Calculated properties

According to rev-vdW-DF2, Ti3S2Se2Te2 [P3m1] has a cell volume V (Z = 1) of 206.5 Å³.
According to DFT (r2SCAN), Zr3Te3S2 [R-3m] has a cell volume V (hexagonal axes, Z = 6) of 1279 Å³.
According to vdW-DF3-opt2, Hf3W2 [R-3m] has a volume of the unit cell (hexagonal axes) of 283.9 Å³ and a number of atoms in the cell of 15.
At the r2SCAN+rVV10 level, MnSi2Bi [P2/m] shows a unit cell volume (80 atoms) of 1382 Å³.
According to DFT-PBE, GdPt [Pnma] has a volume of the conventional unit cell (Z = 4) of 183.5 Å³ and a volume per atom of 22.94 Å³.
At the DFT-PBE level, BaC2O4·H2O [C2/m] shows a unit cell volume of 490.0 Å³ and a number of formula units Z of 4.
According to r2SCAN+rVV10, Mg3Si(BO3)2(CO3)2 [R-3] has a cell volume (hexagonal axes, 120 atoms) of 1034 Å³.
At the r2SCAN+U+rVV10 level, Mn4NBr5 [P-3m1] shows a conventional cell volume of 465.8 Å³ and a number of atoms in the cell of 20.
According to PET-MAD-S 1.6 (machine-learned potential), Hg2STe [P3m1] has a cell volume of 245.5 Å³, a number of formula units Z of 2 and a volume per atom of 30.69 Å³.
According to r2SCAN+rVV10, Sb11S18 [P1] has a unit cell volume of 736.0 Å³, a number of formula units Z of 1 and a volume per atom of 25.38 Å³.
At the DFT-PBE level, InB4AlSb6 [Cm] shows a volume of the conventional unit cell of 550.5 Å³ and a number of formula units Z of 2.
According to r2SCAN+rVV10, GeBi4Te7 [P-3m1] has a cell volume V of 401.6 Å³ and a number of atoms in the cell of 12.